With r2SCAN+rVV10, we obtain for Dy₂Se₅ in Cmcm (remark: 4f moments left out) a total spin moment of 0.00 μB/formula unit.

Calculations on Cu3Au-type MnPt₃ with r2SCAN yield a total spin moment of 4.65 μB/formula unit.

With r2SCAN, we obtain for Mg₇Au₂Sn in R-3m a total spin moment of 0.00 μB/formula unit.

Calculations on K2Zn2O3 in P21/c with r2SCAN yield a total spin moment of 0.00 μB/formula unit.

Calculations on Bi2TeF4 in Cm with r2SCAN+D4 yield a total spin moment of 0.00 μB/formula unit.

With r2SCAN+rVV10, we obtain for Ti7NbS24 in Cm (remark: the magnetic order is undecided) a total spin moment of 0.74 μB/formula unit.

With rev-vdW-DF2, we obtain for GeAs4Te7 in P-1 a total spin moment of 0.00 μB/formula unit.

Calculations on La₂TiCoS₆ in Fm-3m with HSE06 (remark: another spin order may be lower) yield a total spin moment of 1.0 μB/formula unit.

Calculations on KLi5Nb6O12 in P31m with r2SCAN yield a total spin moment of 0.00 μB/formula unit.

Calculations on CdMn₃Te₄ in P-3m1 with PBE (remark: not the ground state) yield a total spin moment of 12.85 μB/formula unit.

With r2SCAN+rVV10, we obtain for HgCdTeSe in I2₁2₁2₁ a total spin moment of 0.00 μB/formula unit.

Calculations on ZnBe₄SeS₄ in Imm2 with HSE06 yield a total spin moment of 0.00 μB/formula unit.

Calculations on BeAlB in P-3m1 with r2SCAN yield a total spin moment of 0.00 μB/formula unit.

With PBEsol, we obtain for K3CeSb2S8 in P21/c (remark: another spin order may be lower) a total spin moment of 1.00 μB/formula unit.

Calculations on KAgSe in P6₃/mmc with r2SCAN+rVV10 yield a total spin moment of 0.00 μB/formula unit.

With r2SCAN+U, we obtain for Cu5MnFe4In10O25 in Amm2 (remark: the magnetic order is undecided) a total spin moment of 4.00 μB/formula unit.

With r2SCAN, we obtain for NiBe2 in Fddd a total spin moment of 0.00 μB/formula unit.

Calculations on BeIn₂At₄ in Fd-3m with r2SCAN+rVV10 yield a total spin moment of 0.00 μB/formula unit.

Calculations on BaSrCo₂O₆ in P-6m2 with r2SCAN+U (remark: the magnetic order is undecided) yield a total spin moment of 2.0 μB/formula unit.

With PBEsol, we obtain for PuOs₂Ge₂ in I4/mmm (remark: another spin order may be lower) a total spin moment of 5.04 μB/formula unit.

With r2SCAN, we obtain for TaAsO₄ in Pmna a total spin moment of 0.00 μB/formula unit.

Calculations on CuPtCrF₆ in P-31c with r2SCAN (remark: another spin order may be lower) yield a total spin moment of 3.40 μB/formula unit.

With r2SCAN+rVV10, we obtain for cobalt aluminide (CoAl) in P-6m2 (remark: another spin order may be lower) a total spin moment of 0.91 μB/formula unit.

With r2SCAN, we obtain for CsV4C4 in Cmmm (remark: the magnetic order is undecided) a total spin moment of 1.28 μB/formula unit.

Calculations on europium iron arsenide (EuFe₂As₂) in I4/mmm with r2SCAN (remark: other calculations of this phase find no net moment) yield a total spin moment of 10.80 μB/formula unit.

With r2SCAN, we obtain for Cs₂PtC₂H in Imm2 a total spin moment of 0.00 μB/formula unit.

Calculations on CoSn in Pm-3m with r2SCAN (remark: another spin order may be lower) yield a total spin moment of 0.99 μB/formula unit.

With r2SCAN+U, we obtain for Li₁₁Ni₅O₁₆ in Cm (remark: the magnetic order is undecided) a total spin moment of 0.00 μB/formula unit.

Calculations on Fe₃CoPt₆ in P2₁/m with r2SCAN yield a total spin moment of 14.38 μB/formula unit.

Calculations on TiW in P4/mmm with PBE yield a total spin moment of 0.37 μB/formula unit.

With HSEsol, we obtain for Cu₂HgHfTe₄ in P-42m a total spin moment of 0.00 μB/formula unit.

Calculations on lanthanum disilicate (La₂Si₂O₇) in C2/m with r2SCAN yield a total spin moment of 0.00 μB/formula unit.